| Formula | Method | Interface energy [J/m²] |
|---|---|---|
| ZrPt3 on 6H-SiC(000-1) | r2SCAN meta-GGA | 1.21 |
| ZrCu5 on AlGaAs2(001) | r2SCAN meta-GGA | 0.47 |
| MgEr on β-Ga2O3(100) | r2SCAN meta-GGA | -4.91 |
| RhO2 on β-Ga2O3(-201) | r2SCAN meta-GGA | 1.30 |
| VIr3/SiGe(100) stack | r2SCAN meta-GGA | 0.45 |
| V4As3/CdS(10-10) stack | r2SCAN meta-GGA | 0.57 |